| Crystal | Space group | System | Method | Result |
|---|---|---|---|---|
| double perovskite La2ZnIrO6 | - | - | DFT (r2SCAN) | ρ 8.32 g/cm³; energy relative to the most stable decomposition products 12 meV atom⁻¹; E_coh per atom 5.83 eV/atom |
| La2Rh3Sn5 | Ibam | - | DFT (r2SCAN) | net spin moment 0.00 Bohr magnetons per atom |
| NbV2O6 (niobium vanadium oxide) | Pc | - | r2SCAN+U | ΔEf -2.70 eV/atom |
| Tb3TiBi5 intermetallic | Imm2 | - | r2SCAN+rVV10 | ρ 9.47 g/cm³; energy relative to the most stable decomposition products 248 meV atom⁻¹; electronic DOS g(EF) 0.28 per eV per atom |
| NbMo5 intermetallic | Cmmm | wavelength: 633, thickness: 10 | r2SCAN, from the optical spectrum | Drude plasma energy ħω_p 7.55 eV |
| BiPt3Se5 (bismuth platinum selenide) | P31m | - | DFT (r2SCAN) | net spin moment 0.00 Bohr magnetons per atom |
| K2ZnSiTe4 | I-42m | - | hybrid DFT (HSE06) | calculated band gap 1.70 eV |
| GaAl4Sb5 | Cm | - | DFT-LDA | reciprocal of the direction-averaged inverse hole effective mass 0.123 m₀ |
| CaZnPF | P4/nmm | - | DD-RSH-CAM with spin-orbit coupling | calculated DD-RSH-CAM minimum direct gap minus fundamental gap 0.00 eV |
| CaFe2Se4 (calcium iron selenide) | I422 | start: HSE06 | spin-polarised G₀W₀@HSE06 (with PBEsol+U's spin-orbit coupling added) | HSE06+G0W0 band gap with spin-orbit coupling 2.20 eV |
| Ga2AlN3 (gallium aluminum nitride) | I-4m2 | +0.5% equibiaxial strain in (001) | DFT (PBEsol) | Debye temperature from elastic constants 679.6 K |
| RbBaGaThTe5 | Cmc21 | - | r2SCAN+rVV10 | calculated band gap 0.82 eV |
| ruthenium dioxide | P42/mnm | +3% equibiaxial strain in (001) | MACE-MPA-0 (machine-learned potential) | energy difference ΔE with respect to the unstrained lattice 13.22 meV atom⁻¹; mean in-plane stress σ∥ (positive = tensile) 6.383 GPa |
| Sc2Al4O9 | P-3c1 | - | DFT (r2SCAN) | ρ 3.95 g/cm³; energy relative to the most stable decomposition products 110 meV atom⁻¹; E_coh per atom 6.58 eV/atom |
| KTaTe3 (potassium tantalum telluride) | P63/mmc | - | DFT (r2SCAN) | ΔEf -0.66 eV/atom |
| ordered Sc0.5Ga0.5N | R-3m | +1% equibiaxial strain in (0001) | DFT (PBE) | calculated band gap 1.46 eV |